Simulation summary

Q: What does r²SCAN+rVV10 give for Mg2GeI6 [P-31m, trigonal]?
A: The unit cell volume (Z = 1) is 313.2 Å³.

Q: What does HSE06+D3(BJ) give for Hf2TaWS4Se4 [C2/m, monoclinic]?
A: The unit cell volume (24 atoms) is 482.3 Å³ and the volume per atom is 20.10 Å³.

Task: estimate the DFT-PBEsol result for Na2BaSiSe4 [I-42m].
Answer: unit cell volume (16 atoms) 437.5 Å³

Task: estimate the DFT-PBEsol result for NdRh2B2C [I4/mmm].
Answer: unit cell volume 147.4 Å³ and number of formula units Z 2